Crystal & Symmetry & Functional & Remark & Result \\
\hline
ZrCuIn & F-43m & r2SCAN & - & unit cell volume (Z = 4) 238.4 Å³; volume per atom 19.87 Å³ \\
BaCu4Sb2 & Cmmm & HSE06 & - & volume of the unit cell 302.9 Å³; number of formula units Z 2 \\
TlGd4Al3Ta2O16 & Cc & r2SCAN+rVV10 & - & volume of the unit cell (104 atoms) 1242 Å³ \\
ZrVS8 & P422 & PBE & - & conventional cell volume 190.5 Å³; number of formula units Z 1; volume per atom 19.05 Å³ \\
phosphorus triiodide (PI3) & R3m & HSE06+D3 & - & cell volume V (hexagonal axes, Z = 3) 449.3 Å³ \\
Si3Ge2C & Cmc2_1 & PET-MAD-S 1.6 (machine-learned potential) & - & cell volume V (Z = 4) 402.0 Å³ \\
BaBiO(BO3) & Pna2_1 & r2SCAN & - & volume of the conventional unit cell (Z = 4) 419.4 Å³ \\
bcc indium & - & PBE & - & volume of the conventional unit cell (2 atoms) 55.27 Å³ \\
VNiSi3 & P2/m & HSE06 & doubtful: the cell isn't fully relaxed & volume of the unit cell (Z = 2) 140.1 Å³ \\
Eu3OsO7 & Cmcm & r2SCAN & - & cell volume 591.8 Å³; number of formula units Z 4 \\
TaHfMo2P4 & Amm2 & optB88-vdW & - & cell volume 255.0 Å³; number of formula units Z 2 \\
MgV2O4 & I4_1/amd & r2SCAN & - & volume of the conventional unit cell 294.6 Å³; number of formula units Z 4 \\
GdScSb & P4/nmm & r2SCAN+rVV10 & - & unit cell volume 155.5 Å³; number of atoms in the cell 6; volume per atom 25.91 Å³ \\
PbCdSnS3 & P3m1 & PBEsol & - & volume of the conventional unit cell 137.4 Å³; number of atoms in the cell 6 \\
Hf4CoP & P4/mcc & PET-OMat-S (machine-learned potential) & - & unit cell volume (12 atoms) 215.6 Å³ \\
AcAgTeO6 & P312 & r2SCAN & - & conventional cell volume 135.3 Å³; number of formula units Z 1 \\
MoRh & R-3m & PBEsol & - & unit cell volume (hexagonal axes, 6 atoms) 86.17 Å³; volume per atom 14.36 Å³ \\
Ti5MoAu2 & P-4m2 & r2SCAN & - & unit cell volume (8 atoms) 130.0 Å³ \\
marcasite-type iron diselenide & - & r2SCAN, at 300 K with vibrations & - & volume of the conventional unit cell (6 atoms) 99.72 Å³ \\
CsVN2 & Fd-3m & r2SCAN & - & unit-cell volume (32 atoms) 575.3 Å³ \\
WPd2Pt6 & Immm & EAM (force field) & - & unit cell volume (Z = 2) 274.4 Å³; volume per atom 15.24 Å³ \\
NaAcTe2O8 & I-4 & r2SCAN & - & conventional cell volume 356.2 Å³; number of atoms in the cell 24 \\
HgCdSeTe & Pmm2 & PBEsol & - & conventional cell volume 125.8 Å³; number of formula units Z 1 \\
Li4CdGa2 & R-3m & r2SCAN & - & unit cell volume (hexagonal axes, Z = 3) 331.2 Å³ \\